DFT results

crystal & space group & functional & remark & result \\
\hline
Li3SbSe2S2 & Fmm2 & HSE06 & - & unit cell volume 751.2 Å³; number of formula units Z 4; volume per atom 23.48 Å³ \\
TlTmTe2 & R-3m & r2SCAN & - & unit cell volume (hexagonal axes, 12 atoms) 409.1 Å³; volume per atom 34.09 Å³ \\
NaCl-type cupric oxide & - & MACE-MPA-0 (machine-learned potential) & - & unit cell volume (8 atoms) 75.52 Å³ \\
NbMoAl6 & P4/mmm & r2SCAN & - & unit cell volume (8 atoms) 122.5 Å³ \\
MgZnCd2S3Se & Cm & PET-OMAD-S (machine-learned potential) & - & unit cell volume 376.4 Å³; number of atoms in the cell 16 \\
monoclinic ZnV₂O₆ (zinc metavanadate) & C2, no. 5 & HSE06 & - & unit cell volume (18 atoms) 245.0 Å³ \\
tetragonal Ir₄Zn₃Si & I4/mmm, no. 139 & HSE06 & - & unit cell volume (Z = 2) 212.3 Å³; volume per atom 13.27 Å³ \\
monoclinic VOCl (vanadium(III) oxychloride) & P2/c, no. 13 & rev-vdW-DF2 & - & unit cell volume 92.51 Å³; number of formula units Z 2 \\
B2 ScAg & Pm3̄m, no. 221 & HSEsol & - & unit cell volume 39.12 Å³; number of atoms in the cell 2 \\
tetragonal Sm₂Ti₂O₅S₂ & I4/mmm, no. 139 & vdW-DF2 & - & unit cell volume (Z = 2) 360.8 Å³ \\
Sn2Cd6Se6TeS & Imm2 & PBEsol & - & unit cell volume 747.7 Å³; number of atoms in the cell 32; volume per atom 23.36 Å³ \\
tetragonal ScMgPt₂ & P4/mmm, no. 123 & r2SCAN & - & unit cell volume 66.44 Å³; number of formula units Z 1 \\
tetragonal W₂Al & P4₂/mnm, no. 136 & r2SCAN & - & unit cell volume 454.8 Å³; number of atoms in the cell 30; volume per atom 15.16 Å³ \\
hexagonal DyCuCd & P6̄2m, no. 189 & r2SCAN & - & unit cell volume 184.0 Å³; number of formula units Z 3 \\
tetragonal Ru₄FeIr₄ & I4/mmm, no. 139 & r2SCAN & doubtful & unit cell volume 246.7 Å³; number of atoms in the cell 18 \\
tetragonal BiCoMn₂O₆ & P4₂/n, no. 86 & r2SCAN+U+rVV10 & - & unit cell volume 422.8 Å³; number of formula units Z 4; volume per atom 10.57 Å³ \\
GeC7 & P-43m & PET-OMAD-S+D3(BJ) (machine-learned potential) & - & unit cell volume (Z = 1) 55.92 Å³; volume per atom 6.990 Å³ \\
monoclinic Ge₅Te₆ & C2/m, no. 12 & r2SCAN & - & unit cell volume (Z = 2) 682.0 Å³ \\
orthorhombic BaSrGe & Pnma, no. 62 & r2SCAN & - & unit cell volume 437.6 Å³; number of formula units Z 4; volume per atom 36.47 Å³ \\
Li3CrS4 & P-43m & LDA & - & unit cell volume (8 atoms) 185.9 Å³ \\
orthorhombic RuAu₃ & Cmmm, no. 65 & r2SCAN & - & unit cell volume 132.1 Å³; number of formula units Z 2; volume per atom 16.51 Å³ \\
hcp silver & - & SCC-DFTB (tight binding) & - & unit cell volume (2 atoms) 38.54 Å³ \\
orthorhombic Al₃Co & Immm, no. 71 & r2SCAN & - & unit cell volume 120.6 Å³; number of formula units Z 2 \\
BaZnSi & P63/mmc & r2SCAN+D4 & - & unit cell volume 159.7 Å³; number of atoms in the cell 6 \\
orthorhombic YNiAl₂ & Cmcm, no. 63 & r2SCAN & - & unit cell volume 283.7 Å³; number of atoms in the cell 16 \\
trigonal LaAlO₃ (LAO) & P3m1, no. 156 & PBE & - & unit cell volume 69.03 Å³; number of formula units Z 1 \\
rhombohedral Cs₇K₂Ag₃As₂I₆ & R3̄m, no. 166 & r2SCAN+rVV10 & - & unit cell volume (hexagonal axes) 2374 Å³; number of atoms in the cell 60 \\
monoclinic Mg₃Cu₂In₂ & P2/m, no. 10 & PBEsol & - & unit cell volume 130.1 Å³; number of formula units Z 1 \\
cubic barium zirconate & - & r2SCAN & - & unit cell volume 74.35 Å³; number of formula units Z 1 \\
tetragonal MoPd₉Zn₂ & P4/mmm, no. 123 & r2SCAN & - & unit cell volume (Z = 1) 175.8 Å³ \\
monoclinic K₂Ti₂O₃Se₂ & C2/m, no. 12 & r2SCAN & - & unit cell volume 365.0 Å³; number of atoms in the cell 18 \\
tetragonal Pd₂Al & I4/mcm, no. 140 & HSE06 & - & unit cell volume 177.4 Å³; number of atoms in the cell 12 \\